PET-MAD-S 1.6 (machine-learned potential) predicts that Sn2Se3 (R-3c) has a unit cell volume (hexagonal axes) of 840.8 Å³ and a number of formula units Z of 6.
rev-vdW-DF2 gives Cd4SSeTe2 (Pm) a unit cell volume of 204.4 Å³ and a number of formula units Z of 1.
r2SCAN predicts that Bi2AuMg6 (P-62m) has a unit cell volume (9 atoms) of 210.2 Å³.
MACE-MPA-0 (machine-learned potential) predicts that Sc5CoAg4 (P4/mmm) has a unit cell volume of 192.8 Å³ and a number of formula units Z of 1.
r2SCAN predicts that LuYO3 (Pnma) has a unit cell volume of 269.4 Å³ and a number of atoms in the cell of 20.
SG4 predicts that Mg3CdS4 (P-4m2) has a unit cell volume of 183.8 Å³ and a number of atoms in the cell of 8.
PBE+D3(BJ) gives 2H-SnS2 a unit cell volume of 67.28 Å³ and a number of atoms in the cell of 3.
r2SCAN gives ScHfPd4Si2 (Amm2) a unit cell volume (16 atoms) of 253.3 Å³.